DFT results

Calculations on AmFe₂RaO₅ (space group P4/nmm) with r²SCAN+U shifted to the HSE06 gap yield a calculated offset of the absorption onset above the band gap of 0.96 eV, a direct absorption edge (α = 10 μm⁻¹) of 3.33 eV, a direct contribution to the absorption coefficient at 589 nm of 0.00 per μm and an ideal solar cell efficiency for a 0.5 μm thick absorber with direct absorption only of 7.1 %.
Calculations on rhodium(III) iodide (space group C2/m) with r²SCAN shifted to the HSE06 gap with spin–orbit coupling yield a calculated offset of the absorption onset above the band gap of 0.09 eV, a direct absorption edge (α = 10 μm⁻¹) of 2.07 eV, a direct contribution to the absorption coefficient at 589 nm of 12 per μm and an ideal solar cell efficiency for a 0.5 μm thick absorber with direct absorption only of 24.8 %.
With r²SCAN shifted to the HSE06 gap, we obtain for CsRh5Se8 (space group C2/m) a calculated offset of the absorption onset above the band gap of 0.49 eV, a direct absorption edge (α = 10 μm⁻¹) of 1.39 eV, a direct contribution to the absorption coefficient at 589 nm of 61 per μm and an ideal solar cell efficiency for a 0.5 μm thick absorber with direct absorption only of 17.1 %.
Calculations on TiLaRbSe₄ (space group P2₁/m) with r²SCAN+rVV10 shifted to the HSE06 gap yield a calculated offset of the absorption onset above the band gap of 0.20 eV, a direct absorption edge (α = 10 μm⁻¹) of 2.97 eV, a direct contribution to the absorption coefficient at 589 nm of 0.00 per μm and an ideal solar cell efficiency for a 0.5 μm thick absorber with direct absorption only of 8.0 %.
With r²SCAN shifted to the HSE06 gap, we obtain for ScBaHS₂ (space group P4/mmm) a calculated offset of the absorption onset above the band gap of 0.42 eV, a direct absorption edge (α = 10 μm⁻¹) of 2.88 eV, a direct contribution to the absorption coefficient at 589 nm of 0.00 per μm and an ideal solar cell efficiency for a 0.5 μm thick absorber with direct absorption only of 6.3 %.
Calculations on In₃MnTl₃Cl₈ (space group R3̄m) with r²SCAN+U+rVV10 shifted to the HSE06 gap yield a calculated offset of the absorption onset above the band gap of 0.17 eV, a direct absorption edge (α = 10 μm⁻¹) of 3.41 eV, a direct contribution to the absorption coefficient at 589 nm of 0.00 per μm and an ideal solar cell efficiency for a 0.5 μm thick absorber with direct absorption only of 8.1 %.
Calculations on NpNaI₆ (space group R3̄) with r²SCAN+rVV10 shifted to the HSE06 gap yield a calculated offset of the absorption onset above the band gap of 0.08 eV.
With r²SCAN+rVV10 shifted to the HSE06 gap, we obtain for Te₁₇Se₁₂ (space group P1) a calculated offset of the absorption onset above the band gap of 0.07 eV, a direct absorption edge (α = 10 μm⁻¹) of 1.30 eV, a direct contribution to the absorption coefficient at 589 nm of 34 per μm and an ideal solar cell efficiency for a 0.5 μm thick absorber with direct absorption only of 29.3 %.
Calculations on VNbO₄ (space group C2) with r²SCAN+U shifted to the HSE06 gap yield a calculated offset of the absorption onset above the band gap of 0.01 eV, a direct absorption edge (α = 10 μm⁻¹) of 2.50 eV, a direct contribution to the absorption coefficient at 589 nm of 4.5 per μm and an ideal solar cell efficiency for a 0.5 μm thick absorber with direct absorption only of 27.6 %.
Calculations on ZrFeI₆ (space group P3̄1m) with r²SCAN+U+rVV10 shifted to the HSE06 gap yield a calculated offset of the absorption onset above the band gap of 0.27 eV, a direct absorption edge (α = 10 μm⁻¹) of 2.96 eV, a direct contribution to the absorption coefficient at 589 nm of 0.00 per μm and an ideal solar cell efficiency for a 0.5 μm thick absorber with direct absorption only of 6.3 %.
Calculations on PbGeI4 (space group C2/m) with r²SCAN+rVV10 shifted to the HSE06 gap yield a calculated offset of the absorption onset above the band gap of 0.24 eV, a direct absorption edge (α = 10 μm⁻¹) of 3.31 eV, a direct contribution to the absorption coefficient at 589 nm of 0.00 per μm and an ideal solar cell efficiency for a 0.5 μm thick absorber with direct absorption only of 5.4 %.
Calculations on ZnRb₂SiTe₄ (space group I4̄2m) with r²SCAN+rVV10 shifted to the HSE06 gap yield a calculated offset of the absorption onset above the band gap of 0.74 eV, a direct absorption edge (α = 10 μm⁻¹) of 2.86 eV, a direct contribution to the absorption coefficient at 589 nm of 0.00 per μm and an ideal solar cell efficiency for a 0.5 μm thick absorber with direct absorption only of 8.9 %.
Calculations on CeNaRbS₃ (space group P2₁/m) with r²SCAN+rVV10 shifted to the HSE06 gap yield a calculated offset of the absorption onset above the band gap of 0.24 eV, a direct absorption edge (α = 10 μm⁻¹) of 2.63 eV, a direct contribution to the absorption coefficient at 589 nm of 0.00 per μm and an ideal solar cell efficiency for a 0.5 μm thick absorber with direct absorption only of 13.1 %.
With r²SCAN+U shifted to the HSE06 gap, we obtain for iron(II) molybdate (space group C2) a calculated offset of the absorption onset above the band gap of 0.10 eV, a direct absorption edge (α = 10 μm⁻¹) of 2.62 eV, a direct contribution to the absorption coefficient at 589 nm of 7.2 per μm and an ideal solar cell efficiency for a 0.5 μm thick absorber with direct absorption only of 27.4 %.
With r²SCAN+U shifted to the HSE06 gap, we obtain for FeV3(PO4)6 (space group R3) a calculated offset of the absorption onset above the band gap of 0.03 eV, a direct absorption edge (α = 10 μm⁻¹) of 2.72 eV, a direct contribution to the absorption coefficient at 589 nm of 0.00 per μm and an ideal solar cell efficiency for a 0.5 μm thick absorber with direct absorption only of 12.1 %.
With r²SCAN shifted to the HSE06 gap, we obtain for wurtzite boron arsenide (space group P6₃mc) a calculated offset of the absorption onset above the band gap of 1.79 eV, a direct absorption edge (α = 10 μm⁻¹) of 4.16 eV, a direct contribution to the absorption coefficient at 589 nm of 0.00 per μm and an ideal solar cell efficiency for a 0.5 μm thick absorber with direct absorption only of 0.5 %.